Simulation summary

Within AMSET without the carriers' screening of phonons (r2SCAN's bands fitted to HSE06's, with spin-orbit coupling), ScSiTe$_3$ (R$\bar{3}$) (temperature: 900, bands: hse06, carriers: electrons, doping: 19) is found to have a mobility of electrons at 900 K by AMSET of 15 cm²/(V s), a mobility of electrons at 900 K by AMSET along the second-best axis of 23 cm²/(V s), a share of polar phonons in the pure crystal's scattering of electrons at 900 K of 96 %, a rate at which polar phonons scatter electrons in the pure crystal at 900 K of 137.0 per ps, a mobility with 10¹⁹ electrons per cm³ at 900 K by AMSET of 13 cm²/(V s) and a conductivity with 10¹⁹ electrons per cm³ at 900 K by AMSET of 21 S/cm.